Simulation summary

Compound & Space group & Case & Functional & Remark & Result \\
\hline
BaAgFeF7 & Cc & - & r2SCAN+U & - & shear modulus G 19.1 GPa; modulus of elasticity 50.2 GPa; Poisson ratio (ν) 0.31; density ρ 5.01 g/cm^3; bulk modulus −V(∂P/∂V) 43.4 GPa; Ranganathan–Ostoja-Starzewski anisotropy index 1.7 \\
zinc blende cadmium(II) selenide & F-43m & - & a thermal average over PBEsol's bands (fitted to HSE06's, with spin-orbit coupling) & - & hole conductivity effective mass (HSE06 bands) 0.711 m₀ \\
AgBiSn2S4 & P2/m & - & r2SCAN & - & NN Ag–S separation 2.76 Å; NN Bi–S separation 2.82 Å; NN Sn–S separation 2.84 Å \\
BaCd2Ge2 & I4/mmm & - & MACE-MPA-0 (machine-learned potential) & - & formation energy from the elements -0.37 eV per atom \\
GeSi6C & P3m1 & +1% biaxial strain in the (0001) plane & HSE06 & - & minimum optical phonon frequency ω_min at the Γ point (imaginary modes negative) 68.10 cm-1 \\
AuNbSbTe4 & P21/c & - & r2SCAN+rVV10 & - & formation energy from the elements -0.26 eV per atom \\
MgZrCo & Cmcm & at 9 GPa & EAM (force field) & doubtful: it relaxed to a cell whose proportions differ from the given one's by over 8% & minimum optical phonon frequency ω_min at the Γ point (imaginary modes negative) 105.3 cm-1 \\
hexagonal hafnium diboride & - & - & r2SCAN + SOC & The undoped crystal's own electrons and holes change the coefficient by 10 μV/K or more up to 10²¹ per cm³ at 300 K, up to 10²¹ at 600 K and up to 10²¹ at 900 K, and the second set's often at heavier doping and lower temperature too. Those values, of which some even have their sign reversed, hang on the overlap, and on giving electrons and holes the same relaxation time. r2SCAN can close a real gap. HSE06 gives these bands no gap & undoped Seebeck coefficient α at 300 K (scattering rate ∝ DOS) -3 uV/K; undoped Seebeck coefficient α at 600 K (scattering rate ∝ DOS) -4 uV/K; undoped Seebeck coefficient α at 900 K (scattering rate ∝ DOS) -6 uV/K \\